crystal; space group; functional; result
AuPdSn₂; P3̄m1; DFT (LDA); "unit-cell volume 81.84 Å³; number of formula units Z 1"
lead(II) zirconate (PbZrO₃); Amm2; MACE-MPA-0 (machine-learned potential); unit cell volume (10 atoms) 152.6 Å³
SrAg₄Ga₂; Cmmm; r2SCAN+rVV10; unit cell volume (14 atoms) 282.1 Å³
CsTlZnB2O5; P1; DFT (r2SCAN); cell volume V (Z = 1) 170.6 Å³
Ta4V; I4/m; DFT-PBEsol; "conventional cell volume 168.4 Å³; number of formula units Z 2"
antifluorite dipotassium monosulfide; -; PBE0; volume of the conventional unit cell (Z = 4) 406.2 Å³
La₄Pd₃O₈; I4/mmm; DFT-PBEsol; "conventional cell volume 428.3 Å³; number of formula units Z 2"
cadmium(II) telluride (CdTe); -; r2SCAN+rVV10; unit-cell volume (Z = 4) 277.2 Å³
AuAg₂PdIn; R3m; DFT (r2SCAN); "conventional cell volume (hexagonal axes) 268.8 Å³; number of formula units Z 3"
ScPtZnAl; F-43m; DFT (r2SCAN); "volume of the unit cell 254.4 Å³; number of atoms in the cell 16; volume per atom 15.90 Å³"
Sc5MgPt4; P4/mmm; DFT (r2SCAN); "unit cell volume 185.7 Å³; number of atoms in the cell 10"
Ga₂AlN₂Sb; P3m1; DFT-PBEsol; unit cell volume (Z = 2) 188.8 Å³
Be₂Zn₂STe₃; R3m; DFT (r2SCAN); "volume of the unit cell (hexagonal axes) 558.6 Å³; number of atoms in the cell 24"
HfTiAg; P4/nmm; DFT (r2SCAN); "conventional cell volume 112.5 Å³; number of formula units Z 2"
YMg9Cu2; I41/amd; DFT (r2SCAN); "volume of the unit cell 1008 Å³; number of atoms in the cell 48"
Pb2MgSTeSe; Cm; optPBE-vdW; "cell volume V 681.4 Å³; number of formula units Z 4"